Computed values

crystal & symmetry & case & theory & remark & result \\
\hline
BaCrAsO6 & P312 & - & r2SCAN+U & - & NN As–O separation 1.83 Å; NN Cr–O separation 1.86 Å; NN Ba–O separation 2.70 Å \\
MgHgTe2 & I-42d & holes & r2SCAN with spin–orbit coupling & - & thermoelectric power at 900 K and a carrier density of 1e+18 cm⁻³ 640 μV/K; thermoelectric power at 900 K and a carrier density of 1e+19 cm⁻³ 452 μV/K; thermoelectric power at 900 K and a carrier density of 1e+20 cm⁻³ 260 μV/K; thermoelectric power at 900 K and a carrier density of 1e+21 cm⁻³ 105 μV/K \\
melt-quenched amorphous Si-Na-Zr-O (cation ratio Si:Na:Zr = 54:30:16) & - & - & r2SCAN+rVV10 & a learned potential made the glass & electronic dielectric constant ε$_{el}$ 2.52; static relative permittivity 7.57 \\
Li(100) (Im$\bar{3}$m)/Au(111) (Fm$\bar{3}$m) & - & - & r2SCAN+rVV10 & - & work of separation 2.19 J m-2; shortest distance across the interface 2.50 Å; contact potential difference Φ(Li) − Φ(Au) -2.22 eV \\
Cu$_{4}$Ge$_{4}$Ti$_{3}$ & Immm & - & DFT-r2SCAN & - & atomic volume 14.5 A^3/atom \\
AsCdSbZn & P2$_{1}$/c & - & DFT-r2SCAN & - & κ$_{lat}$ along the a axis at 300 K from the phonon Boltzmann equation in r2SCAN 0.96 W/m-K; lattice contribution to the thermal conductivity along b at 300 K (Boltzmann transport, r2SCAN meta-GGA) 1.30 W/m-K; κ$_{L}$ along c at 300 K (r2SCAN-BTE) 1.44 W/m-K; phonon mean-free-path at a normalised accumulated thermal conductivity of 0.5 at 300 K (Peierls–Boltzmann equation, r²SCAN) 67.2 nm; isotopically pure average lattice thermal conductivity at 300 K (r2SCAN, BTE) 1.24 W/m-K; Γ$_{4ph}$/Γ$_{total}$ of heat-carrying phonons at 300 K (r2SCAN, BTE) 17.8 % \\
(100) GaMgPd$_{2}$Sr surface & I$\bar{4}$m2 & 4.2 Å slab & DFT-r2SCAN & - & WF 3.14 eV \\
GeHgMg$_{2}$ & Fm$\bar{3}$m & - & BLYP & - & formation enthalpy -0.18 eV/atom \\